Within r²SCAN, V2RhPt (P4/mmm) is found to have a 3d-projected electron count per V site in the occupied bands of 3.8, a centroid of the occupied V 3d PDOS (E<sub>F</sub> = 0) of -1.84 eV, a 4d-projected electron count per Rh site in the occupied bands of 8.3, a centroid of the occupied Rh 4d PDOS (E<sub>F</sub> = 0) of -3.10 eV, a 5d-projected electron count per Pt site in the occupied bands of 8.8 and a centroid of the occupied Pt 5d PDOS (E<sub>F</sub> = 0) of -4.32 eV.